DFT results

Task: estimate the r2SCAN+U result for ordered Sr0.5Ca2.5Mn2GaO8 [#6].
Answer: Ga–O nearest-neighbor distance 1.82 Å, Mn–O nearest-neighbor distance 1.91 Å, Ca–O nearest-neighbor distance 2.29 Å and Sr–O nearest-neighbor distance 2.49 Å

Task: estimate the r2SCAN result for intermetallic MoMn4Al [#216].
Answer: shortest Mn–Mn bond length 2.41 Å, Mn–Al nearest-neighbor distance 2.84 Å and Mo–Mn nearest-neighbor distance 2.84 Å

Q: What does r2SCAN give for CrPd12In3 [P4/mmm]?
A: The Cr–Pd nearest-neighbor distance is 2.74 Å, the shortest Pd–Pd bond length is 2.74 Å and the Pd–In nearest-neighbor distance is 2.81 Å.

Task: estimate the r2SCAN result for MgSO4 [Cmcm].
Answer: S–O nearest-neighbor distance 1.46 Å and Mg–O nearest-neighbor distance 2.01 Å